DFT results

Zn$_{2}$Fe$_{2}$CsAs$_{3}$ [P4mm], double counting: following, kelvin: 600
functional: PBEsol+DMFT at 600 K, paramagnetic
paramagnet's gap by DMFT: 0.0 eV
paramagnet's largest lasting local moment along one axis by DMFT: 3.2 μB
largest instantaneous local moment along one axis by DMFT: 3.33 μB

Zr2CuSi4 [Cmcm]
functional: r²SCAN, from the Fermi surface
mean plasma frequency: 3.34 eV

RhNb$_{2}$H$_{2}$ [I4/mmm]
functional: DFT (PBE)
energy of formation: -0.34 eV/atom

SiH$_{4}$ [P2$_{1}$/c]
functional: r²SCAN+D4
energy of formation: 0.00 eV/atom

MnUSbN [P4/nmm], compare: mixture
functional: RPBE against the same mixture
energy in RPBE above the mixture of its competing phases: 60 meV per atom

rutile ZnF2 [P42/mnm], at 4 GPa
functional: DFT (PBEsol)
change in volume: -3.247 %

GaAs containing 10^17.7 Be atoms/cm³, grown at 1000 °C and anion richness 0 (0 = anion-poor, 1 = anion-rich)
functional: VASP (PBEsol with hybrid band edges)
log10 of the holes per cm³: 17.67
log10 of the compensating charge per cm³: 14.33
log10 of the solubility per cm³: 19.70
supersaturation: -0.952 eV

ordered Cd$_{0.5}$Mg$_{0.25}$Zn$_{0.25}$Se [Pm]
functional: DFT (PBEsol)
density: 5.002 g/cm³
mean distance to the nearest neighbour: 2.523 Å
lattice constant a: 6.864 Å
lattice constant b: 4.189 Å
lattice constant c: 7.278 Å
β of the conventional cell: 90.14 °

L12 Al$_{3}$Zr [Pm-3m]
functional: DFT (PBEsol)
density: 4.231 g/cm³
mean distance to the nearest neighbour: 2.880 Å
mean distance from Zr to its 12 nearest neighbours: 2.880 Å
mean distance from Al to its 12 nearest neighbours: 2.880 Å
measured: Al3Zr (tetragonal, I4/mmm): density 4.1 g/cm³

Ag$_{3}$K$_{3}$As$_{2}$ [R-3m]
functional: DFT (r2SCAN)
density: 4.44 g/cm³
energy above competing phases: -47 meV/atom
cohesive energy: 2.56 eV/atom

ZnCu$_{2}$SiTe$_{4}$ [Pmn2$_{1}$]
functional: DFT (r2SCAN)
density: 5.71 g/cm³
cohesive energy: 3.10 eV/atom
measured: ZnCu2SiTe4 (tetragonal): density 5.795 g/cm³ (from X-ray cell)

BiSb2Br2 [C2/m]
functional: r²SCAN+rVV10
net moment: 0.00 μB/atom